- Ba2LaCoO [C2/m]: DFT (r2SCAN) unit-cell volume (Z = 4) 674.6 Å³
- NaMgAuTe2 [P2/c]: r2SCAN+rVV10 unit-cell volume (10 atoms) 287.4 Å³
- La6CuNi3 [Amm2]: DFT (PBEsol) unit-cell volume 487.3 Å³, number of atoms in the cell 20, volume per atom 24.36 Å³
- In4Sb3Bi [P-43m]: mBEEF unit-cell volume (8 atoms) 287.2 Å³
- NaPbBiTe3 [Imm2]: r2SCAN+rVV10 unit-cell volume (Z = 2) 393.4 Å³
- orthorhombic Ag2SO4 [Fddd]: r2SCAN+D4 unit-cell volume 754.3 Å³, number of atoms in the cell 56
- ThUO2N2 [R-3m]: r2SCAN+rVV10 unit-cell volume (hexagonal axes) 239.6 Å³, number of atoms in the cell 18
- Pr3CoGe2 [Pnma]: DFT (r2SCAN) unit-cell volume (Z = 4) 607.7 Å³, volume per atom 25.32 Å³
- TiMo3 [Immm]: r2SCAN+SOC unit-cell volume (8 atoms) 124.9 Å³
- RbCd4As3 [R-3m]: DFT (PBE) unit-cell volume (hexagonal axes) 677.5 Å³, number of atoms in the cell 24
- shandite (Ni3Pb2S2): DFT (r2SCAN) unit-cell volume (hexagonal axes) 373.6 Å³, number of formula units Z 3, volume per atom 17.79 Å³
- powellite (CaMoO4): hybrid DFT (HSE06) unit-cell volume 315.5 Å³, number of atoms in the cell 24, volume per atom 13.15 Å³